First-principles data

tetragonal Ga5FeLa (space group P4/mmm)
functional: PBEsol+DMFT
remark: not the ground state
electronic heat capacity coefficient γ: 10.038 mJ/(mol K²)

hexagonal Mo2As3 (space group P-6m2)
functional: PBEsol+DMFT
electronic heat capacity coefficient γ: 3.730 mJ/(mol K²)

cubic Al4NbZr (space group F-43m)
functional: PBEsol+DMFT
electronic heat capacity coefficient γ: 5.322 mJ/(mol K²)

rhombohedral RhCoH6 (space group R-3)
functional: PBEsol+DMFT
electronic heat capacity coefficient γ: 0.920 mJ/(mol K²)

orthorhombic TaNi6Sb (space group Cmmm)
functional: PBEsol+DMFT
electronic heat capacity coefficient γ: 12.336 mJ/(mol K²)

trigonal Bi3CuAuCo (space group P-3m1), -0.8% biaxial strain parallel to (11-20)
functional: PBEsol+DMFT
electronic heat capacity coefficient γ: 10.806 mJ/(mol K²)

monoclinic NiCo2Ru (space group Cm), +4.5% biaxial strain parallel to (010)
functional: PBEsol+DMFT
electronic heat capacity coefficient γ: 47.68 mJ/(mol K²)

Pt2CoRh6, film with its surfaces parallel to the (100) planes, ~11 Å thick, indexed on the ordered crystal's axes, outermost Rh replaced by Ru
functional: PBEsol+DMFT
electronic heat capacity coefficient γ: 62.415 mJ/(mol K²)

hexagonal NiLaSb (space group P63/mmc)
functional: PBEsol+DMFT
electronic heat capacity coefficient γ: 3.738 mJ/(mol K²)

trigonal PtTiTe4 (space group P-3m1)
functional: PBEsol+DMFT
electronic heat capacity coefficient γ: 7.668 mJ/(mol K²)

MgTi2C (space group R3m)
functional: PBEsol+DMFT
electronic heat capacity coefficient γ: 7.128 mJ/(mol K²)

NbPt2 (space group Immm), -0.8% biaxial strain in the (001) plane
functional: PBEsol+DMFT
electronic heat capacity coefficient γ: 3.789 mJ/(mol K²)